DFT results

Q: What does r2SCAN+rVV10 give for C₁₄H₂₈Eu₂N₄O₂₄ [P1̄]?
A: The E above hull is 112 meV per atom, the cohesive energy is 4.69 eV atom⁻¹ and the crystal density is 2.32 g/cc.

Task: estimate the r2SCAN+rVV10 result for Se₃V [P2₁/m] (at 600 kelvin).
Answer: 100 × F_cubic/F_harmonic at classical thermal displacements 27, percentage share of four-phonon interactions in the scattering of heat-conducting phonons 14 and percentage contribution of tunneling to thermal conductivity 10

Task: estimate the DFT-r2SCAN result for BeZn3Se4 [P-43m].
Answer: cell volume per atom 21.3 A^3/atom

Task: estimate the PET-OMat-S (machine-learned potential) result for SrNi2O6 [P-31m].
Answer: cell volume per atom 12.6 A^3/atom

Task: estimate the DFT-r2SCAN result for Tl3Sc(PO4)2 [P-3m1].
Answer: scandium electric field gradient (Vzz) 1.21 ×10²¹ V/m², EFG asymmetry parameter η at the Sc site 0.00, abs(CQ) for Sc 6.45 MHz, highest NQR transition frequency for Sc 1.38 MHz, phosphorus electric field gradient (Vzz) -1.78 ×10²¹ V/m² and EFG asymmetry parameter η at the P site 0.00

Task: estimate the DFT-PBEsol result for SrSn4SeS4 [Imm2] (remark: doubtful: the cell and its end members may not have kept one structure).
Answer: excess enthalpy over a mechanical mixture of Immm SrSn₄Se₅ and Immm SrSn₄S₅ -2.129 meV per atom

Task: estimate the DFT-r2SCAN result for La₃Rh₂Si₄Zn₂ [Immm].
Answer: Fermi-level DOS projected onto La 5d orbitals (per eV per La atom) 0.56, Fermi-level DOS projected onto La 4f orbitals (per eV per La atom) 0.095, Fermi-level DOS projected onto Rh 4d orbitals (per eV per Rh atom) 0.56, Fermi-level DOS projected onto Zn 3d orbitals (per eV per Zn atom) 0.011 and Fermi-level DOS projected onto Si 3p orbitals (per eV per Si atom) 0.47

Q: What does the RPA on a second structure type (on r2SCAN's orbitals) give for galena (PbS) [Fm3̄m]?
A: The zinc-blende relative energy ΔEZB (RPA) is 316 meV per atom.

Q: What does r2SCAN+U give for the neutral Mn vacancy (V_Mn) in Ba₃Mn₂O₈ [R3̄m] (Mn-rich) (remark: ends as another defect, in which one O atom has moved into the empty site)?
A: The total moment difference (final − initial) is 1 μ_B.

Task: estimate the r2SCAN+rVV10 result for BrI₂Nd [C2/m] (remark: 4f levels left out).
Answer: E above hull 66 meV per atom, crystal density 4.56 g/cc and SOC-corrected formation energy -1.751 eV atom⁻¹

Task: estimate the r2SCAN+U+rVV10 result for Cl₄CrCs₂F₂ [C2/m].
Answer: E above hull 84 meV per atom and crystal density 3.63 g/cc

Q: What does r2SCAN+rVV10 give for a-HfO₂-SiO₂ (molar ratio 58:42) (remark: a learned potential made the glass)?
A: The volumetric mass density is 6.28 g/cc.

Q: What does DFT-PBEsol give for Be₅Cd₃S₄Se₄ [P3m1]?
A: The E_f is -0.68 eV atom⁻¹.

Q: What does r2SCAN+rVV10 give for SbSe2 [C2/m]?
A: The elastic shear modulus is 14 GPa and the modulus of elasticity is 35 GPa.

Task: estimate the r2SCAN+rVV10 result for Ca₃CdSe₄ [P4/mmm].
Answer: energy separation between the two highest valence bands 0.48 eV

Q: What does DFT-PBEsol give for B₂Ba₂O₅ [P1̄]?
A: The magnetic moment per atom is 0.00 μ_B/atom.